We ran r2SCAN on Cr<sub>2</sub>C (space group #62) and found that its average Bader volume per Cr atom is 10.2 Å³ and its average Bader volume per C atom is 9.6 Å³.
When Nb<sub>14</sub>VMo (space group #123) is calculated with r2SCAN, the average Bader volume per Nb atom is 17.8 Å³, the average Bader volume per V atom is 14.3 Å³ and the average Bader volume per Mo atom is 19.4 Å³.
We ran r2SCAN on SrAgGa<sub>3</sub> (space group #119) and found that its average Bader volume per Sr atom is 19.3 Å³, its average Bader volume per Ag atom is 22.9 Å³ and its average Bader volume per Ga atom is 21.2 Å³.
When SnTe<sub>2</sub> (space group #166) is calculated with r2SCAN+rVV10, the average Bader volume per Sn atom is 21.4 Å³ and the average Bader volume per Te atom is 36.7 Å³.
When SrLa<sub>2</sub>Au (space group #99) is calculated with r2SCAN, the average Bader volume per Sr atom is 25.2 Å³, the average Bader volume per La atom is 39.4 Å³ and the average Bader volume per Au atom is 37.4 Å³.
We ran r2SCAN on FeIr<sub>2</sub> (space group #139) and found that its average Bader volume per Fe atom is 9.5 Å³ and its average Bader volume per Ir atom is 15.6 Å³.
We ran r2SCAN on SrRh<sub>2</sub>As<sub>2</sub> (space group #129) and found that its average Bader volume per Sr atom is 17.3 Å³, its average Bader volume per Rh atom is 19.3 Å³ and its average Bader volume per As atom is 19.0 Å³.
We ran r2SCAN on LaGdCu<sub>2</sub>O<sub>2</sub>Te<sub>2</sub> (space group #99) and found that its average Bader volume per La atom is 19.6 Å³, its average Bader volume per Gd atom is 16.4 Å³, its average Bader volume per Cu atom is 14.5 Å³, its average Bader volume per O atom is 13.3 Å³ and its average Bader volume per Te atom is 33.0 Å³.
We ran r2SCAN on Cr<sub>3</sub>GeN (space group #113) and found that its average Bader volume per Cr atom is 10.9 Å³, its average Bader volume per Ge atom is 20.3 Å³ and its average Bader volume per N atom is 10.0 Å³.
We ran r2SCAN on InRh<sub>4</sub>S<sub>8</sub> (space group #216) and found that its average Bader volume per In atom is 19.9 Å³, its average Bader volume per Rh atom is 14.2 Å³ and its average Bader volume per S atom is 22.6 Å³.
When C<sub>15</sub>H<sub>12</sub>F<sub>2</sub>N<sub>4</sub>O (space group #2) is calculated with r2SCAN+rVV10, the average Bader volume per C atom is 10.0 Å³, the average Bader volume per H atom is 6.0 Å³, the average Bader volume per O atom is 17.2 Å³, the average Bader volume per N atom is 13.1 Å³ and the average Bader volume per F atom is 15.6 Å³.
When NbRuPd (space group #12) is calculated with r2SCAN, the average Bader volume per Nb atom is 12.9 Å³, the average Bader volume per Ru atom is 17.2 Å³ and the average Bader volume per Pd atom is 16.1 Å³.
When Y<sub>2</sub>Zn<sub>2</sub>Se (space group #166) is calculated with r2SCAN, the average Bader volume per Y atom is 16.7 Å³, the average Bader volume per Zn atom is 22.2 Å³ and the average Bader volume per Se atom is 32.8 Å³.
We ran r2SCAN on double perovskite Ba<sub>2</sub>ScNbO<sub>6</sub> and found that its average Bader volume per Ba atom is 21.7 Å³, its average Bader volume per Sc atom is 8.3 Å³, its average Bader volume per Nb atom is 8.8 Å³ and its average Bader volume per O atom is 13.2 Å³.
We ran r2SCAN+rVV10 on La6IrPt2Br3 (space group C2/m) and found that its average Bader volume per La atom is 24.5 Å³, its average Bader volume per Ir atom is 34.0 Å³, its average Bader volume per Pt atom is 35.1 Å³ and its average Bader volume per Br atom is 36.7 Å³.
We ran r2SCAN on Mg<sub>3</sub>Ag<sub>4</sub>Sn<sub>2</sub> (space group #12) and found that its average Bader volume per Mg atom is 7.6 Å³, its average Bader volume per Ag atom is 27.3 Å³ and its average Bader volume per Sn atom is 28.8 Å³.
When CsCaVO<sub>4</sub> (space group #11) is calculated with r2SCAN, the average Bader volume per Cs atom is 36.6 Å³, the average Bader volume per Ca atom is 12.5 Å³, the average Bader volume per V atom is 7.4 Å³ and the average Bader volume per O atom is 17.9 Å³.
When Cr<sub>3</sub>MnRh<sub>4</sub> (space group #139) is calculated with r2SCAN, the average Bader volume per Cr atom is 10.4 Å³, the average Bader volume per Mn atom is 10.7 Å³ and the average Bader volume per Rh atom is 16.8 Å³.
When ReS2O9Cl (space group P-1) is calculated with r2SCAN+rVV10, the average Bader volume per Re atom is 9.8 Å³, the average Bader volume per S atom is 3.8 Å³, the average Bader volume per Cl atom is 28.9 Å³ and the average Bader volume per O atom is 15.7 Å³.
We ran r2SCAN on YCo2Ge2 (space group I4/mmm) and found that its average Bader volume per Y atom is 15.0 Å³, its average Bader volume per Co atom is 13.8 Å³ and its average Bader volume per Ge atom is 18.1 Å³.
We ran r2SCAN on ZrRhGa (space group #189) and found that its average Bader volume per Zr atom is 13.7 Å³, its average Bader volume per Rh atom is 21.0 Å³ and its average Bader volume per Ga atom is 15.9 Å³.
When BiScBr<sub>6</sub> (space group #5) is calculated with r2SCAN+rVV10, the average Bader volume per Bi atom is 21.7 Å³, the average Bader volume per Sc atom is 10.4 Å³ and the average Bader volume per Br atom is 38.1 Å³.
When Sr<sub>2</sub>SnSe<sub>4</sub> (space group #14) is calculated with r2SCAN+rVV10, the average Bader volume per Sr atom is 20.2 Å³, the average Bader volume per Sn atom is 20.2 Å³ and the average Bader volume per Se atom is 36.3 Å³.
We ran r2SCAN on Ce<sub>2</sub>Rh<sub>2</sub>Ga (space group #2) and found that its average Bader volume per Ce atom is 20.4 Å³, its average Bader volume per Rh atom is 21.5 Å³ and its average Bader volume per Ga atom is 18.5 Å³.